Simulation summary

formula, space group, case, theory, remark, result
monoclinic SrTaF7, "P21/m, monoclinic", W replacing Ta, HSE, -, (+1/0) donor level above the valence band 4.44 eV; (+1/0) donor level below the conduction band 3.41 eV; (0/-1) acceptor level above the valence band 6.06 eV; (0/-1) acceptor level below the conduction band 1.78 eV
rhombohedral LiNbCl6, "R-3, rhombohedral", Cl vacancy, DD-RSH-CAM, "further charges may be stable; The perfect crystal gains by a distortion that a defect or a carrier set off in another calculation, so it is probably unstable at 0 K, and these numbers are for the undistorted form", (+1/0) donor level above the valence band 3.03 eV; (+1/0) donor level below the conduction band 1.23 eV